{"compound": "cubic strontium manganese trioxide", "method": "DFT (r2SCAN)", "remark": "the crystal is unstable", "energy released on reaction with solid magnesium [eV per Mg atom]": 3.75}
{"compound": "Mg2NdSi2", "space_group": "P4/mmm, tetragonal", "method": "DFT (r2SCAN)", "energy released on reaction with solid magnesium [eV per Mg atom]": 0.05, "weight gain in the first step of magnesium uptake [%]": 4.9}